According to r2SCAN+rVV10, triclinic C30H35N3O4 [No. 1] has a volume of the conventional unit cell of 607.7 Å³, a number of formula units Z of 1 and a volume per atom of 8.440 Å³.
At the DFT (r2SCAN) level, hexagonal La3TaS7 [No. 173] shows a volume of the conventional unit cell of 557.3 Å³, a number of formula units Z of 2 and a volume per atom of 25.33 Å³.
At the r2SCANh level, rhombohedral Cu6Te3S [No. 161] shows a volume of the conventional unit cell (hexagonal axes) of 1133 Å³, a number of atoms in the cell of 60 and a volume per atom of 18.89 Å³.
At the r2SCAN+rVV10 level, monoclinic LaBi3S6 [No. 11] shows a volume of the conventional unit cell of 519.2 Å³, a number of formula units Z of 2 and a volume per atom of 25.96 Å³.
According to r2SCAN+rVV10, monoclinic PbAuBr3 [No. 14] has a volume of the conventional unit cell of 600.6 Å³ and a number of atoms in the cell of 20.
According to AM05, hexagonal Ni3CuBi2 [No. 187] has a volume of the conventional unit cell (Z = 1) of 93.55 Å³ and a volume per atom of 15.59 Å³.
According to MACE-MPA-0 (machine-learned potential), Li3In2 [R-3m] has a volume of the conventional unit cell (hexagonal axes) of 285.8 Å³, a number of formula units Z of 3 and a volume per atom of 19.05 Å³.
At the PBE+U level, triclinic Li3MnB3O7 [No. 2] shows a volume of the conventional unit cell (Z = 2) of 287.0 Å³ and a volume per atom of 10.25 Å³.
At the r2SCAN+U level, orthorhombic Cs2NiCoO4 [No. 36] shows a volume of the conventional unit cell of 611.2 Å³ and a number of formula units Z of 4.
According to DFT (r2SCAN), rock-salt SrSe [Fm-3m] has a volume of the conventional unit cell of 247.4 Å³ and a number of formula units Z of 4.
According to DFT (r2SCAN), orthorhombic Co4AlP3 [No. 26] has a volume of the conventional unit cell (16 atoms) of 183.4 Å³.
At the hybrid DFT (HSE06) level, trigonal Ru2Pt7 [No. 162] shows a volume of the conventional unit cell of 132.3 Å³ and a number of formula units Z of 1.
According to PET-OMAD-S (machine-learned potential), tetragonal In2GaP3 [No. 119] has a volume of the conventional unit cell (12 atoms) of 282.8 Å³ and a volume per atom of 23.57 Å³.
According to hybrid DFT (HSE06), tetragonal Mg3Sc4Ru [No. 123] has a volume of the conventional unit cell of 174.6 Å³ and a number of atoms in the cell of 8.
According to DFT (PBEsol), monoclinic CoPdAuAgSn4 [No. 8] has a volume of the conventional unit cell of 319.5 Å³, a number of formula units Z of 2 and a volume per atom of 19.97 Å³.
According to SevenNet-0 (machine-learned potential), monoclinic Sc2TaNbO8 [No. 3] has a volume of the conventional unit cell of 144.5 Å³ and a number of formula units Z of 1.